Simulation summary

ZnGa2Al3 (space group P-1) by r²SCAN -> stiffness coefficient c11 104 GPa, stiffness coefficient c12 62.5 GPa, stiffness coefficient c13 66.3 GPa, stiffness coefficient c22 105 GPa, stiffness coefficient c23 68.7 GPa, stiffness coefficient c33 100 GPa
V₃OF₁₁ (space group Pc, monoclinic) by r2SCAN+U+rVV10 -> ∂Eg/∂p -59.7 meV/GPa, computed V(dE_g/dV) 1.48 eV, computed volume deformation potential of the minimum direct band gap 1.20 eV, d(log moment)/d(log volume) 0.03, bulk modulus −V(∂P/∂V) 24.8 GPa
K2Zn(H2P2O7)2·2H2O (space group P-1), F on O's site, site 2i at 0.05 0.21 0.77 by r2SCAN with HSE06 band edges -> E(1-/1+) - E_VBM 4.23 eV, E_CBM - E(1-/1+) 2.91 eV
ScHf₂NiIr₂Al₃ (space group Amm2, orthorhombic) by r²SCAN -> bare intraband plasma frequency ħω_p 3.81 eV, minimum unscreened plasma energy over polarizations 2.38 eV, lowest plasmon energy 17.31 eV, αs (opaque sample) 43 %, luminous transmittance T_lum for a 10 nm thin film 23 %, width of the photon-energy range with hyperbolic dispersion 0.00 eV
Mg₂CdZnS₄ (space group I4̄2m, tetragonal), N(S) by r2SCAN with HSE06 band edges -> emission linewidth at 300 K for electron capture by the 0 charge state 0.43 eV
Rb₂CeCl₆ (space group P3̄m1, trigonal) by r2SCAN with spin–orbit coupling -> spin splitting ΔEVB 0.00 meV, α (VB spin splitting) 0.00 eV Å, conduction-electron spin splitting 0.00 meV, linear spin-splitting coefficient of the conduction band 0.00 eV Å
Al₅PSb₄ (space group I4̄, tetragonal), pressure: 3 GPa by PET-OMAD-S (machine-learned potential) -> bulk elastic modulus 68 GPa
Hg₀.₆₂₅Mg₀.₃₇₅Te/MgTe heterojunction (substrate: CdTe(110)) by HSE06 with spin–orbit coupling -> conduction-band edge of MgTe above that of Hg₀.₆₂₅Mg₀.₃₇₅Te 1.380 eV, valence-band edge of Hg₀.₆₂₅Mg₀.₃₇₅Te above that of MgTe 0.750 eV, computed band gap of Hg₀.₆₂₅Mg₀.₃₇₅Te 0.762 eV, computed band gap of MgTe 2.891 eV
Ti3CrCo4Si4 (space group Pm), double counting: fixed, bands: pbesol, kelvin: 600 by PBEsol+DMFT at 600 K with a fixed double counting, paramagnetic -> energy gap from paramagnetic DMFT 0.0 eV, mass enhancement m*/m from DFT+DMFT 1.62, DMFT-calculated electronic heat capacity coefficient per f.u. 41.1 mJ/(mol K²), largest persistent on-site moment along one axis in the paramagnetic DMFT solution 1.28 μB, largest DMFT instantaneous on-site magnetic moment (z component) 2.38 μB
Fm3̄m InTe(111) grown on P3̄m1 CaZn₂P₂(101̄1) by r2SCAN+rVV10 (remark: this method failed a lab check: work of separation) -> interfacial work of separation 0.49 J/m^2
β-Al₀.₇₅In₀.₂₅GaO₃/β-Al₁.₂₅Ga₀.₇₅O₃ heterojunction (substrate: β-Al₁.₂₅Ga₀.₇₅O₃(010)) by a dielectric-dependent hybrid with spin–orbit coupling -> conduction-band edge of β-Al₁.₂₅Ga₀.₇₅O₃ above that of β-Al₀.₇₅In₀.₂₅GaO₃ 0.893 eV, computed band gap of β-Al₀.₇₅In₀.₂₅GaO₃ 5.682 eV, computed band gap of β-Al₁.₂₅Ga₀.₇₅O₃ 6.737 eV
R3̄m LiPb(101̄1) grown on I4/mmm Ba₂ZrS₄(001) by r2SCAN+rVV10 (remark: this method failed a lab check: work of separation) -> interfacial work of separation 0.87 J/m^2
MnRh₂Ir₅ (space group I4/mmm, tetragonal) by r²SCAN -> net magnetization 0.25 μ_B/atom
Pd2MnSi (space group Cmcm) by r²SCAN -> interband imaginary permittivity ε″ at 3 eV 11, interband imaginary permittivity ε″ at 5 eV 8.2
zinc-blende SiGe (space group F-43m), B on Si's site next to a vacancy of Ge, an ordered alloy by r²SCAN (remark: B_Si–v_Ge(0) can rearrange into a lower defect; B_Si–v_Ge(-1) can rearrange into a lower defect) -> E(1-/0) - E_VBM 0.28 eV
Pm3̄m LaZn(100) grown on P4/n SrBr₂(001) by r2SCAN+rVV10 (remark: this method failed a lab check: work of separation) -> interfacial work of separation 0.71 J/m^2